Compound  Space group  Method  Result
Cu4MnS5  I-4  DFT (r2SCAN)  closest Cu–S contact distance 2.23 Å; closest Mn–S contact distance 2.28 Å
Dy3Ru2Ge3  Cmcm  DFT (r2SCAN)  closest Ru–Ge contact distance 2.43 Å; closest Dy–Ge contact distance 2.93 Å
SrPt3P  Cmcm  DFT (r2SCAN)  closest Pt–P contact distance 2.24 Å; closest Sr–Pt contact distance 2.94 Å
LuBi2O4I  P4/mmm  DFT (r2SCAN)  closest Bi–O contact distance 2.23 Å; closest Lu–O contact distance 2.36 Å; closest Bi–I contact distance 3.64 Å
Pr2Mo4O15  P-1  DFT (r2SCAN)  closest Mo–O contact distance 1.68 Å; closest Pr–O contact distance 2.39 Å
SrIn2Ge  P4/mmm  DFT (r2SCAN)  shortest In–In distance 3.22 Å; closest Sr–Ge contact distance 3.22 Å
CaRh3Sn2  P6/mmm  DFT (r2SCAN)  closest Rh–Sn contact distance 2.62 Å; closest Ca–Sn contact distance 3.37 Å
Mg2ZrZn4  Immm  DFT (r2SCAN)  shortest Zn–Zn distance 2.46 Å; closest Mg–Zn contact distance 2.82 Å; closest Zr–Zn contact distance 2.95 Å
La3Al2Si4  C2/m  DFT (r2SCAN)  shortest Si–Si distance 2.45 Å; closest Al–Si contact distance 2.46 Å; closest La–Si contact distance 3.01 Å
CaMg8Ga4  I4/mmm  DFT (r2SCAN)  shortest Ga–Ga distance 2.84 Å; closest Mg–Ga contact distance 2.85 Å; shortest Mg–Mg distance 2.95 Å; closest Ca–Mg contact distance 3.41 Å
Nd3S2Br5  Pnma  r2SCAN+rVV10  closest Nd–S contact distance 2.79 Å; closest Nd–Br contact distance 2.97 Å
Pt4Ge2Bi3  C2/m  DFT (r2SCAN)  closest Pt–Ge contact distance 2.49 Å; closest Pt–Bi contact distance 2.81 Å
SrPd4Al6  P-6m2  DFT (r2SCAN)  closest Pd–Al contact distance 2.54 Å; closest Sr–Pd contact distance 3.30 Å
Cs3LaPu2Te6  C2/m  r2SCAN+rVV10  closest Pu–Te contact distance 3.17 Å; closest La–Te contact distance 3.23 Å; closest Cs–Te contact distance 3.78 Å
KCuHfTeSe2  P21/m  r2SCAN+rVV10  closest Cu–Se contact distance 2.45 Å; closest Cu–Te contact distance 2.61 Å; closest Hf–Se contact distance 2.67 Å; closest K–Se contact distance 3.23 Å
Fr2VOF4·H2O  C2/c  r2SCAN+U  closest O–H contact distance 0.98 Å; closest V–O contact distance 1.62 Å; closest H–F contact distance 1.72 Å; closest V–F contact distance 1.92 Å; closest Fr–F contact distance 3.01 Å